GaAlMn2LaGe (P4mm, No. 99) by DFT-r2SCAN (remark: doubtful: it relaxed to a cell whose proportions differ from the given one's by over 8%) → unit-cell volume 122.0 Å³, number of atoms in the cell 6
SnPbS2 (R-3m, No. 166) by DFT-PBE → unit-cell volume (hexagonal axes, Z = 3) 311.0 Å³
GeZn2PAs (P4mm, No. 99) by DFT-PBE → unit-cell volume 103.9 Å³, number of atoms in the cell 5
TmMn9Ag2 (P63/mmc) by DFT-PBE → unit-cell volume 341.8 Å³, number of formula units Z 2